DFT results

When electrons in the conduction band of Cu2In2STe3 [C2] is calculated with r²SCAN + SOC (remark: The undoped crystal's own electrons and holes change the coefficient by 10 μV/K or more up to 10¹⁸ per cm³ at 600 K and up to 10¹⁹ at 900 K, and the second set's often at heavier doping and lower temperature too. Those values hang on the gap, and on giving electrons and holes the same relaxation time. r2SCAN usually makes a gap too narrow. HSE06 gives these bands a gap of 0.85 eV), the thermopower S with 1e+18 carriers/cm³ at 600 K is -248 uV/K, the thermopower S with 1e+19 carriers/cm³ at 600 K is -130 uV/K and the thermopower S with 1e+20 carriers/cm³ at 600 K is -100 uV/K.